{"compound": "Co₃Ge₂Nb", "space_group": "P4/mmm", "method": "r²SCAN", "remark": "another spin order may be lower", "net moment m per formula unit [Bohr magnetons]": 2.15}
{"compound": "CoP₂", "space_group": "P2₁/c", "method": "r²SCAN", "net moment m per formula unit [Bohr magnetons]": 0.00}
{"compound": "AlCrLa₂O₆", "space_group": "P4/mmm", "method": "WC", "remark": "not the ground state", "net magnetisation [μB per formula unit]": 3.0}
{"compound": "K2IrBr2F4", "space_group": "C2/m", "method": "r²SCAN", "net moment m per formula unit [Bohr magnetons]": 1.00}
{"compound": "CrLaSi", "space_group": "P4/nmm", "method": "GGA-PBEsol", "remark": "another spin order may be lower", "total magnetic moment per formula unit [μB]": 2.53}
{"compound": "AlGeMn", "space_group": "Cm", "method": "r²SCAN", "net magnetisation [μB per formula unit]": 0.00}
{"compound": "Y2Ni3B6", "space_group": "Cmmm", "method": "r²SCAN", "total magnetic moment per formula unit [μB]": 0.57}
{"compound": "AcB₄Ir₄", "space_group": "P1̄", "method": "r²SCAN", "total magnetic moment per formula unit [μB]": 0.00}
{"compound": "TiNb2MoC4", "space_group": "R-3m", "method": "r²SCAN", "magnetic moment [μB/formula unit]": 0.00}
{"compound": "Sc₅Se₆", "space_group": "C2/m", "method": "r²SCAN", "magnetic moment per formula unit [μB]": 0.00}
{"compound": "CuFeO₅Rh₂", "space_group": "P6̄m2", "method": "r2SCAN+U", "remark": "the magnetic order is undecided", "net moment per formula unit [μB]": 1.67}
{"compound": "Y3Ni3Ga8", "space_group": "Cm", "method": "GGA-PBE", "net moment m per formula unit [Bohr magnetons]": 0.00}
{"compound": "RbSr2NF2", "space_group": "P-3m1", "method": "r2SCAN+rVV10", "total spin moment [μB/formula unit]": 0.00}
{"compound": "LiPbS₄U", "space_group": "Imma", "method": "r²SCAN", "net magnetisation [μB per formula unit]": 0.00}
{"compound": "Au₂F₈Ni", "space_group": "P2₁/c", "method": "r2SCAN+U", "magnetic moment per formula unit [μB]": 0.00}
{"compound": "Bi₂Mn₂S₅", "space_group": "R3̄m", "method": "HSE", "total magnetic moment [μB/formula unit]": 0.00}
{"compound": "PdCrSe3", "space_group": "P21/c", "method": "r2SCAN+rVV10", "total spin moment [μB per formula unit]": 2.64}
{"compound": "Fe₆InSb", "space_group": "P4/mmm", "method": "SOGGA11", "remark": "another spin order may be lower", "total spin moment per formula unit [μB]": 14.58}
{"compound": "CoO", "space_group": "P63mc", "method": "BEEF-vdW", "remark": "not the ground state", "net magnetisation [μB per formula unit]": 1.26}
{"compound": "Fe₂O₉Sr₃Ti", "space_group": "P4/mmm", "method": "TASK", "magnetic moment [μB per formula unit]": 8.00}
{"compound": "AlBFe₃", "space_group": "Pm3̄m", "method": "GGA-PBE", "remark": "another spin order may be lower", "net moment per formula unit [μB]": 4.22}
{"compound": "Ag3SiH2I3", "space_group": "P21/m", "method": "r²SCAN", "net moment m per formula unit [Bohr magnetons]": 0.00}
{"compound": "BCoFe", "space_group": "Fmmm", "method": "r²SCAN", "total spin moment per formula unit [μB]": 3.56}
{"compound": "Ni₃S₂", "space_group": "P4̄2₁m", "method": "r²SCAN", "remark": "the magnetic order is undecided", "total spin moment [μB per formula unit]": 0.29}